## Ag3NbSe2Te2 [Cmm2]
r²SCAN and r²SCAN+rVV10 results
electronic permittivity: 6.40
ionic permittivity: 0.44
refractive index: 2.53
birefringence: 0.076
reflectance below the gap: 0.188
electronic polarisability: 37.0 Å³ per formula unit

## WNi6Ag [P4/mmm]
DFT-r2SCAN results
net moment: 0.00 μB/atom